We ran DD-RSH-CAM on W substituting for Cd in zinc-blende cadmium telluride and found that its (+2/+1) double donor level above the valence band is 0.79 eV and its (+2/+1) double donor level below the conduction band is 1.18 eV. When Os$_{2}$OCl$_{8}$ (C2/m, no. 12) is calculated with r2SCAN+rVV10, the m$_{h}$* along b is 2.3 m0, the hole effective mass m$_{h}$* at 2° from [001] is 5.6 m0 and the valence-band hole effective mass at an angle of 2° to the reciprocal axis a* is 27 m0. We ran r2SCAN meta-GGA on ordered Sr$_{0.5}$Ca$_{0.5}$O$_{2}$ (C2, no. 5) and found that its centre wavenumber of the strongest Raman band is 863 1/cm, its Raman peak area percent (strongest line) is 39, its Raman scattering efficiency S of the strongest mode is 290 ×10⁻⁹ per cm per sr, its sum of the scattering efficiencies of all Raman lines is 750 ×10⁻⁹ per cm per sr and its mean ε$_{∞}$ is 3.14. When KAgGaAlO$_{4}$ (P2$_{1}$, no. 4) is calculated with r2SCAN+rVV10, the rigidity modulus is 30 GPa and the Young modulus is 80 GPa. When As substituting for Se in ordered SnSe$_{0.25}$Te$_{0.75}$ (P2/c, no. 13) (1 out of 4) is calculated with DFT (PBEsol) (remark: doubtful), the ΔE$_{sub}$ is 0.72 eV. We ran r2SCAN+rVV10 on K$_{2}$U$_{2}$ZrS$_{6}$ (C2/m, no. 12) and found that its E$_{f}$ is -1.80 eV per atom. When Cr$_{2}$RhB$_{2}$ (Immm, no. 71) is calculated with r2SCAN meta-GGA, the mean atoms-in-molecules (AIM) charge on Cr is 0.91 e, the mean atoms-in-molecules (AIM) charge on Rh is -0.71 e and the mean atoms-in-molecules (AIM) charge on B is -0.56 e. When Ba$_{2}$Au$_{3}$In$_{4}$Ga (P$\bar{4}$m2, no. 115) ((100) plane strained biaxially by -0.5%) is calculated with r2SCAN meta-GGA, the DOS near E$_{F}$ (about ±0.2 eV) is 0.508 states/eV per atom and the mean in-plane stress σ$_{∥}$ (positive = tensile) is -0.495 GPa.